Simulation summary

When monoclinic InGaV2O8 [#3] (SL with (m, n) = (1, 1)) is calculated with r2SCAN0, the calculated bandgap energy is 4.0 eV.

We ran r2SCAN meta-GGA on the (11-20) face of trigonal Hf2Ru5Ga2 [#156] and found that its ΔE_ads of undissociated N2 at the r²SCAN level is -1.02 eV.

We ran r2SCAN + spin-orbit coupling on monoclinic CdS2O3·2H2O [#14] and found that its SOC-induced valence-band spin splitting is 0.00 meV, its valence-band spin-splitting coefficient α is 0.00 eV Å, its spin splitting ΔCB is 0.00 meV and its spin-splitting parameter α of the conduction band is 0.00 eV Å.

We ran r2SCAN meta-GGA on monoclinic CoNi3Rh2 [#12] and found that its volume per atom is 12 A^3/atom.